Compound; Space group; Functional; Degree of cancellation of the positive thermal expansivity contribution by negative-γ phonon modes at T = 300 K (r2SCAN meta-GGA) [%]; Fully quasi-harmonic mean linear thermal expansivity at T = 300 K computed with r2SCAN [×10⁻⁶ K⁻¹]
LuYCo4; Immm; DFT-r2SCAN; 1; 9.4
orthorhombic Be₂GeO₄; Pnma; DFT-r2SCAN; 1; 4.8
BeB2O4; Cc; DFT-r2SCAN; 0.00; 3.0